Calculated properties

Formula	Symmetry	System	Method	Remark	Result
ScZrS3	P-6c2	-	DFT (r2SCAN)	-	unscreened plasma energy of free electrons 2.84 eV; least unscreened plasma energy over polarisations 1.56 eV; lowest plasmon 19.64 eV; interband onset 0.66 eV; sunlight absorbed by an opaque piece 70 %; daylight through a 10 nm film 67 %
tetragonal Ti2CoCu	P4/mmm	in the unit cell of Ti2CoAu	r²SCAN+rVV10	doubtful	density of states within about 0.2 eV of the Fermi level 0.825 states/eV per atom; mean Fermi velocity 2.857 10⁵ m/s; spin polarisation near the Fermi level 11.23 %; largest spin moment on one atom 1.537 μB
orthorhombic NbOF3	Aem2	-	r²SCAN+rVV10	-	elastic constant (C11) 169 GPa; elastic constant (C12) 13.2 GPa; elastic constant (C13) 99.8 GPa; elastic constant (C22) 43.5 GPa; elastic constant (C23) 11.5 GPa; elastic constant (C33) 179 GPa
monoclinic EuHfF7	P21	-	DFT (r2SCAN)	the magnetic order is undecided	magnetic moment 0.67 μB/atom
Sc2SeP	R-3m	-	HISS	-	volume 19.4 Å³/atom
triclinic C8H20N6NiS2	P-1	-	r²SCAN+rVV10	-	elastic constant (C44) 2.7 GPa; elastic constant (C55) 15.5 GPa; elastic constant (C66) 7.5 GPa; elastic constant (C14) -1.7 GPa; elastic constant (C15) 2.7 GPa; elastic constant (C16) -0.8 GPa
orthorhombic PaS2I	Pmmn	at a temperature of 600 K	r²SCAN+rVV10	-	median speed (heat carriers along the best direction) 1.4 km/s; median lifetime (heat carriers along the best direction) 7.0 ps
GaAlP2	P21/m	-	PET-OMAD-S (machine-learned potential)	-	bulk modulus 74 GPa